DFT results

hexagonal CdS; PBE+D3(BJ); conventional cell volume (Z = 2) 99.90 Å³
CaCuZnSi<sub>2</sub> (I-4m2); r²SCAN+rVV10; unit cell volume (10 atoms) 166.3 Å³; volume per atom 16.63 Å³
Ga<sub>2</sub>Al<sub>4</sub>O<sub>9</sub> (P-3c1); PBEsol; volume of the conventional unit cell 268.2 Å³; number of atoms in the cell 30
hexagonal-diamond Ge (P6<sub>3</sub>/mmc); Tersoff (force field); unit cell volume (4 atoms) 90.51 Å³